DFT results

Within HSE, cubic CaRuO3 (space group Pm-3m) is found to have a conventional cell volume of 57.98 Å³ and a number of formula units Z of 1.

BaCaO₆Ti₂ (space group Amm2, No. 38) was studied in revTPSS, where its conventional cell volume equals 246.1 Å³ and its number of formula units Z equals 2.

tetragonal NbO₄Y (space group I4₁/a, No. 88) was studied in r²SCAN, where its conventional cell volume equals 296.6 Å³, its number of atoms in the cell equals 24 and its volume per atom equals 12.36 Å³.

Ca₄GeNi₄Si₃ (space group R3, No. 146) was studied in HSE, where its conventional cell volume (hexagonal axes) equals 691.5 Å³ and its number of atoms in the cell equals 36.

HgSe (space group P3221) was studied in GGA-PBE, where its conventional cell volume (Z = 3) equals 180.1 Å³.

CsH₂I (space group Pmmn, No. 59) was studied in mBEEF, where its conventional cell volume (8 atoms) equals 269.6 Å³ and its volume per atom equals 33.70 Å³.

Within r²SCAN, CaGeIrSi₂ (space group I4mm, No. 107) is found to have a conventional cell volume of 179.7 Å³ and a number of atoms in the cell of 10.

Within PET-MAD-S 1.6+D3(BJ) (machine-learned potential), Ga4Te2SeS (space group P3m1) is found to have a conventional cell volume (8 atoms) of 211.8 Å³ and a volume per atom of 26.47 Å³.

MoSiC2 (space group P3m1) was studied in MACE-MPA-0 (machine-learned potential), where its conventional cell volume equals 92.22 Å³ and its number of formula units Z equals 2.

HfO₄Si (space group P2₁/c, No. 14) was studied in vdW-DF-cx, where its conventional cell volume (Z = 2) equals 120.9 Å³.

Cu₂Sc₂Zn (space group Immm, No. 71) was studied in GGA-PBEsol, where its conventional cell volume (Z = 2) equals 163.1 Å³.

CdHgTe2 (space group P-4m2) was studied in GGA-PBE, where its conventional cell volume equals 146.6 Å³ and its number of formula units Z equals 1.

Ba2HgCu (space group R3m) was studied in MACE-MPA-0 (machine-learned potential), where its conventional cell volume (hexagonal axes, 12 atoms) equals 508.6 Å³.

La3P2 (space group C2/m) was studied in GGA-PBEsol, where its conventional cell volume equals 308.2 Å³ and its number of atoms in the cell equals 10.

Within r²SCAN, Ca₄Li₃N₄Rh (space group Cmmm, No. 65) is found to have a conventional cell volume of 377.3 Å³ and a number of formula units Z of 2.

As₂K₂PbSn (space group P3m1, No. 156) was studied in GGA-PBEsol, where its conventional cell volume equals 189.5 Å³ and its number of formula units Z equals 1.